First-principles data

Crystal & Space group & Functional & Result \\
\hline
CrGa & Cmcm & PBEsol+DMFT & Sommerfeld parameter γ 17.250 mJ/(mol K²) \\
Ir-Be compound IrBe5 & F-43m & r2SCAN & energy above the ground-state hull 0.0 meV atom⁻¹; cohesive energy of the solid 4.79 eV atom⁻¹; N(E_F) 0.30 per eV per atom; γ_bare 4.26 mJ/(mol K²); D_calc 7.55 g/cm³; formation energy E_f calculated with spin–orbit coupling (SOC) -0.429 eV atom⁻¹ \\